compound	symmetry	case	theory	remark	result
Ga₂MgTe₄	I4̄2m, No. 121	(101) slab, 10.7 Å thick film	HISS	-	surface EA 4.01 eV
YLiSiO₄	P2₁/c, No. 14	(121̄) slab, outermost layer O, subsurface O and 2 O, from the bulk band edges	hybrid DFT (HSE06)	-	surface EA 1.34 eV
PdCrO4	I41md	(110) surface, 4.5 Å film	DFT (r2SCAN)	-	surface EA 6.13 eV
Mo₂Ba₅N₇	P1̄, No. 2	(010) slab, outermost layer Ba, subsurface N, from the bulk band edges	DFT (r2SCAN)	The ionisation energy lies outside the usual range, so it may be wrong	surface EA 0.46 eV
BaMn2As2	I4/mmm	(101) surface, ending in As over Mn, from the bulk band edges	DFT (r2SCAN)	-	surface EA 3.95 eV
Fe₂SrOS₂	Pmmn, No. 59	(011) slab, outermost layer FeS₂, subsurface Sr, from the bulk band edges	hybrid DFT (HSE06)	-	surface EA 2.59 eV
Al₂CuAgTe₄	I4̄2m, No. 121	(100) slab, 12.1 Å thick film	N12	-	surface EA 4.14 eV
BiLa₃Se₆	Cmc2₁, No. 36	(110) slab, outermost layer Se, subsurface La, from the bulk band edges	r²SCAN+rVV10	-	surface EA 3.85 eV
ZnBaCl₄	Pbcn, No. 60	(001) slab, outermost layer Cl, subsurface Cl and BaZn, from the bulk band edges	r²SCAN+rVV10	-	surface EA 2.69 eV
HgCaI₂	R3̄m, No. 166	(112̄0) slab, 15.4 Å thick film	N12	-	surface EA 2.33 eV
TiO(SO4)·H2O	P212121	(101) surface, ending in half a plane of O over 2 O and O, from the bulk band edges	DFT (r2SCAN)	-	surface EA 5.17 eV
Mg₅Si₂O₈F₂	P2₁/c, No. 14	(100) slab, outermost layer Mg, subsurface F, from the bulk band edges	DFT (r2SCAN)	-	surface EA 0.51 eV
Mo₃Se₄S₂	P3m1, No. 156	(0001) slab, outermost layer Se, subsurface Mo, Se and S, from the bulk band edges	hybrid DFT (HSE06)	-	surface EA 4.71 eV
layered perovskite Ti₂Ca₃O₇	-	(110) slab, outermost layer O (out of CaO), subsurface Ca (out of CaO) and O, from the bulk band edges	DFT (r2SCAN)	-	surface EA 3.24 eV
IrCoCa₃O₆	R3̄c, No. 167	(101̄1) slab, outermost layer O, subsurface CaCo, from the bulk band edges	hybrid DFT (HSE06)	-	surface EA 2.95 eV
LaFI₂	-	two-dimensional (2D) nanosheet, bilayer, 180° twist, I on top of La	HSE12	-	EA 3.24 eV
hexagonal trisodium bismuthide	P6₃/mmc, No. 194	(101̄1) slab, outermost layer Na, subsurface 2 Na, from the bulk band edges	hybrid DFT (HSE06)	-	surface EA 2.70 eV
YScN2	R-3m	(10-14) surface, ending in YScN2 over YScN2, from the bulk band edges	DFT (r2SCAN)	-	surface EA 3.08 eV
LiC₂HO₂	P1̄, No. 2	(010) slab, 14.1 Å thick film	HSE06@PBE	-	surface EA 2.79 eV
ordered Mg₀.₅Cd₀.₂₅Zn₀.₂₅S	I4̄2m, No. 121	(101) slab, outermost layer half a layer of S, subsurface Cd, from the bulk band edges	DFT (r2SCAN)	-	surface EA 3.18 eV
BaSn2O3	C2/c	(110) surface, ending in O over 2 Sn, O and Ba2O2, from the bulk band edges	hybrid DFT (HSE06)	-	surface EA 2.88 eV
spinel Rh₂MgO₄	-	(111) slab, outermost layer half a layer of Rh, subsurface Mg, from the bulk band edges	hybrid DFT (HSE06)	-	surface EA 1.32 eV
Sr2Ni(SeO3)3	P-1	(001) surface, ending in O over Se, O, O and O, from the bulk band edges	hybrid DFT (HSE06)	-	surface EA 3.04 eV
WMo3Se8	P-6m2	(0001) surface, ending in Se over Mo, Se, Se, Mo, Se, Se and W, from the bulk band edges	hybrid DFT (HSE06)	-	surface EA 3.94 eV
Ga3Al2P2Sb3	R3m	(11-20) surface, 4.1 Å film	hybrid DFT (HSE06)	-	surface EA 3.48 eV
AgGaS₂ (AGS)	Pna2₁, No. 33	(100) slab, outermost layer S, subsurface Ag, from the bulk band edges	hybrid DFT (HSE06)	-	surface EA 4.40 eV
MoCu₂Se₄	I4̄2m, No. 121	two-dimensional (2D) nanosheet, 2-layer	HSE12s	-	surface EA 4.35 eV
SnPbMgSe₃	P3m1, No. 156	(112̄0) slab, 8.3 Å thick film	DFT (LDA)	-	surface EA 3.80 eV
BiAsSe	Pnma	(110) surface, 3.5 Å film	mBEEF	-	surface EA 4.80 eV
HfCrCa₂O₆	P2₁/c, No. 14	(001) slab, outermost layer 2 O, subsurface CrHf, from the bulk band edges	hybrid DFT (HSE06)	-	surface EA 4.55 eV
Be₂ZnSe₃	Cc, No. 9	(010) slab, outermost layer ZnBeSe, subsurface Se, from the bulk band edges	DFT (r2SCAN)	-	surface EA 2.90 eV
K3LiP2O7	C2221	(010) surface, ending in Li over half a plane of K and 2 O, from the bulk band edges	hybrid DFT (HSE06)	-	surface EA -1.07 eV